Compound  Space group  Functional  Remark  Result
NaBrO3  P2_13, No. 198  LAK  -  cell volume V 291.4 Å³; number of atoms in the cell 20
Al2Ni5Co  I4/mmm, No. 139  HSE06  doubtful  cell volume V (16 atoms) 182.2 Å³
AlReO4  C2/m  HSE06  -  cell volume V 232.3 Å³; number of formula units Z 4; volume per atom 9.680 Å³
Ni3CoGe2Si2  Pm, No. 6  PBE  -  cell volume V (Z = 1) 103.1 Å³; volume per atom 12.89 Å³
BiAsSe2S  C2/m  rev-vdW-DF2  -  cell volume V (Z = 4) 498.9 Å³; volume per atom 24.95 Å³
Ag2BaGe3  P6/mmm, No. 191  HSE06  -  cell volume V (6 atoms) 133.9 Å³; volume per atom 22.32 Å³
AuPt2Zn  I-4m2  HSE06  -  cell volume V 123.9 Å³; number of formula units Z 2; volume per atom 15.49 Å³
TaK3Te2S2  Fmm2, No. 42  r2SCAN+rVV10  -  cell volume V 1086 Å³; number of formula units Z 4; volume per atom 33.94 Å³
AlHf4N2Te  P-6m2, No. 187  LAK  -  cell volume V (8 atoms) 132.6 Å³
Pd2Au5W  Fmmm, No. 69  MACE-MPA-0 (machine-learned potential)  -  cell volume V (Z = 4) 548.9 Å³; volume per atom 17.15 Å³
Ga2CuMg  Cmcm, No. 63  r2SCAN  -  cell volume V (16 atoms) 254.6 Å³
Au2Lu  I4/mmm, No. 139  PBEsol  -  cell volume V 115.7 Å³; number of atoms in the cell 6; volume per atom 19.29 Å³
MgZr3  Pmmm, No. 47  r2SCAN  -  cell volume V (4 atoms) 91.39 Å³
TiMnSm2O6  P2_1/c, No. 14  r2SCAN  -  cell volume V (Z = 2) 242.0 Å³
emplectite (BiCuS2)  -  PBE  -  cell volume V (Z = 4) 360.6 Å³
MoMn2Ge  I4/mmm, No. 139  r2SCAN+rVV10  -  cell volume V 112.7 Å³; number of formula units Z 2
BiNaS2  P4/mmm, No. 123  r2SCAN  -  cell volume V (4 atoms) 91.34 Å³; volume per atom 22.83 Å³
CdGa2SnAs4  I-42m  r2SCAN  -  cell volume V 407.0 Å³; number of atoms in the cell 16; volume per atom 25.44 Å³
ZnPo  F-43m  B3PW91  -  cell volume V (Z = 4) 255.8 Å³
Nb2CaSe6  C2/m, No. 12  MACE-MPA-0 (machine-learned potential)  -  cell volume V (Z = 2) 511.6 Å³; volume per atom 28.42 Å³
KY2AgO4  C2/m  PBEsol  -  cell volume V 237.2 Å³; number of atoms in the cell 16; volume per atom 14.83 Å³
BiMgK  P4/nmm, No. 129  r2SCAN  -  cell volume V 201.9 Å³; number of formula units Z 2
TiSTe  P-6m2  optB86b-vdW  -  cell volume V 134.6 Å³; number of formula units Z 2; volume per atom 22.43 Å³
MnY2LiS5  Cmc2_1, No. 36  r2SCAN  -  cell volume V (Z = 4) 698.8 Å³